Crystal, Symmetry, System, Functional, Remark, top zone-centre optical mode [1/cm]
orthorhombic Al2Co3Ge2, Immm, under biaxial strain of -0.5% in the (100) plane, r2SCAN, without LO-TO splitting, 398
tetragonal La2BaSe4, I-42d, -, r2SCAN+rVV10, without LO-TO splitting, 174
SmBi2O4I, P4/mmm, -, r2SCAN, without LO-TO splitting, 523
tetragonal Cs2HAuBr6, I4/mmm, -, PET-OMat-S (machine-learned potential), without LO-TO splitting, 687
cubic AlLaF6, Fm-3m, -, PBEsol, without LO-TO splitting, 624
YPt2Pd, P4/mmm, -, HISS, without LO-TO splitting, 193
orthorhombic Ga2NiSm, Cmmm, -, r2SCAN, without LO-TO splitting, 275
AgAuGa2Te4, I-4, -, r2SCAN+rVV10, without LO-TO splitting, 204
tetragonal TaIrMgO6, P42nm, -, r2SCAN, without LO-TO splitting, 838
orthorhombic PtBa2F6, Cmce, -, r2SCAN, without LO-TO splitting, 549